Simulation summary

formula  symmetry  case  functional  remark  result
tetragonal CoGa3(100) on a cubic ZnTe(110) substrate, lattice match 2  -  -  r2SCAN+rVV10  -  shortest interfacial contact distance 2.51 angstrom; interface dipole -0.360 eV
Nb3Te3Se  P63/m  random alloy  r2SCAN+rVV10  -  volume per atom 25.0 Å³ per atom
orthorhombic Sc3NiC4  Immm  -  r²SCAN  -  resistivity temperature coefficient α at 300 K 0.48 % per K; electrical resistivity at 77 K 1.6 μΩ·cm; 8 nm wire resistivity at 300 K along the best of three axes 34 μΩ·cm; electronic mean free path λ at T = 300 K weighted by contribution to the current 9.2 nm; transport relaxation time τ_tr (Drude model, 300 K) 20 fs; electronic thermal conductivity from the Wiedemann–Franz law at 300 K 21 W/m-K
tetragonal Sc5ZrIn4  P4/mmm  -  r²SCAN  -  shear elastic modulus 41.5 GPa; elastic modulus (E) 105 GPa; Poisson ratio (ν) 0.26; ρ 5.69 g cm⁻³; hydrostatic bulk modulus 72.8 GPa; A_U 1.1
Ba2Sr6Cu5Co3O24  P2  -  HSE06  -  calculated band gap E_g 0.00 eV
orthorhombic Ba2Pd5Ge4  Fmmm  -  r²SCAN  -  Im ε_inter at ħω = 3 eV 6.8; Im ε_inter at ħω = 5 eV 6.4
trigonal Pt7Ni2  P-31m  biaxial ε_∥ = +0.8%, (11-20) plane  PBEsol  -  wavenumber of the lowest-lying optical phonon at the Brillouin zone centre (negative if imaginary) 64.06 cm^-1
tetragonal K2LiScI2Br4  I4/m  -  HSE06  doubtful: it includes the strain energy of another functional's geometry  alloy formation enthalpy from the I4/m parent compounds K2LiScBr6 and K2LiScI6 0.620 meV/atom